TeSe in #154
functional: r²SCAN+D4
volume of the unit cell: 185.9 Å³
number of formula units Z: 3
volume per atom: 30.98 Å³

FeRuTa2O8 in #44
functional: r²SCAN+U
volume of the unit cell: 269.5 Å³
number of formula units Z: 2

MoGeSi in C2/m
functional: SevenNet-l3i5 (machine-learned potential)
volume of the unit cell (12 atoms): 174.6 Å³

AgCo2Cu2Al5 in #12
functional: r²SCAN
volume of the unit cell: 276.2 Å³
number of formula units Z: 2